DFT results

MoV2Ti3 (Cmmm, #65) was studied in HISS (remark: not the ground state; doubtful), where its unit cell volume (12 atoms) equals 183.1 Å³. In2CuAgSe2Te2 (C2, #5) was studied in PBEsol, where its unit cell volume (Z = 2) equals 453.8 Å³ and its volume per atom equals 28.36 Å³. Zn4Mg6AuCu (Imm2, #44) was studied in HSEsol, where its unit cell volume equals 408.1 Å³ and its number of atoms in the cell equals 24. Within r2SCAN+rVV10, SrAs (P-62m, #189) is found to have a unit cell volume (12 atoms) of 366.2 Å³. Within r2SCAN, Zr2Ti (I4/mmm, #139) is found to have a unit cell volume of 129.2 Å³, a number of formula units Z of 2 and a volume per atom of 21.54 Å³. Within HSE06, Ga3BN3As (P3m1, #156) is found to have a unit cell volume of 102.8 Å³ and a number of formula units Z of 1. HfSeH2 (R3m, #160) was studied in TM, where its unit cell volume (hexagonal axes) equals 140.3 Å³ and its number of atoms in the cell equals 12. Within SevenNet-0+D3(BJ) (machine-learned potential), Ca4Sr2GeO8 (I4/mmm, #139) is found to have a unit cell volume of 447.9 Å³ and a number of formula units Z of 2. Within r2SCAN, NbHfCaSrO6 (F-43m, #216) is found to have a unit cell volume (40 atoms) of 532.3 Å³. Within r2SCAN+rVV10, TlBiP2O8 (C2/m, #12) is found to have a unit cell volume (24 atoms) of 321.1 Å³. Within r2SCAN+U, Cr2SbO6 (P4_2/mnm, #136) is found to have a unit cell volume (18 atoms) of 185.8 Å³. Within r2SCAN, W2Ta (C2/m, #12) is found to have a unit cell volume (Z = 4) of 197.8 Å³. Within revTPSS, CaSi2 (P4_132, #213) is found to have a unit cell volume of 256.1 Å³ and a number of formula units Z of 4. Within AM05, NbScO4 (Cmmm, #65) is found to have a unit cell volume of 141.8 Å³ and a number of atoms in the cell of 12. Within r2SCAN, Al2Co9Nb (P4/mmm, #123) is found to have a unit cell volume (12 atoms) of 141.4 Å³ and a volume per atom of 11.78 Å³. Within r2SCAN, Al6GaSb7 (R3m, #160) is found to have a unit cell volume (hexagonal axes, 42 atoms) of 1234 Å³. Within r2SCAN, BaPbB2O6 (R-3, #148) is found to have a unit cell volume (hexagonal axes, 30 atoms) of 411.9 Å³. Within r2SCAN+rVV10, Bi2In2Se5 (P-3m1, #164) is found to have a unit cell volume (9 atoms) of 245.0 Å³. Within r2SCAN+rVV10, H6O2HfF6 (C2/c, #15) is found to have a unit cell volume (60 atoms) of 535.2 Å³. Within rev-vdW-DF2, Bi6Se2Te7 (C2/m) is found to have a unit cell volume (Z = 2) of 1010 Å³. Within r2SCAN+D4, Cu is found to have a unit cell volume (4 atoms) of 45.12 Å³. WZr3N6 (Cmc2_1, #36) was studied in PBEsol, where its unit cell volume equals 489.1 Å³, its number of formula units Z equals 4 and its volume per atom equals 12.23 Å³. Li10SiP2S12 (P42mc) was studied in MACE-MPA-0 (machine-learned potential), where its unit cell volume equals 977.5 Å³ and its number of atoms in the cell equals 50. AlLaO3 (I4/mcm, #140) was studied in PBE, where its unit cell volume (Z = 4) equals 223.7 Å³. Within r2SCAN+U, CuCd3O8 (P-1, #2) is found to have a unit cell volume (Z = 1) of 139.9 Å³. Within HSE06, MgBeZn2Se4 (Aem2) is found to have a unit cell volume of 709.0 Å³ and a number of atoms in the cell of 32. Within r2SCAN, Ir2Sr3O8 (P2_1/m, #11) is found to have a unit cell volume (26 atoms) of 385.8 Å³ and a volume per atom of 14.84 Å³. Within r2SCAN, YInTe3 (Ama2) is found to have a unit cell volume (Z = 4) of 798.0 Å³. In4AuPd (P4/mmm, #123) was studied in r2SCAN, where its unit cell volume (Z = 1) equals 135.6 Å³ and its volume per atom equals 22.61 Å³. Cr2MnGeSe6 (R3, #146) was studied in PBEsol, where its unit cell volume (hexagonal axes, 30 atoms) equals 597.1 Å³. Within SevenNet-0 (machine-learned potential), cotunnite-type SrH2 (Pnma) is found to have a unit cell volume (12 atoms) of 179.3 Å³. Within PET-OMat-S (machine-learned potential), PtFeGe2 (P2_1, #4) is found to have a unit cell volume of 118.4 Å³ and a number of formula units Z of 2.